With DFT-HSE06, we obtain for NaInTe₂ [I4/mcm] a cell volume V (Z = 4) of 505.6 Å³ and a volume per atom of 31.60 Å³.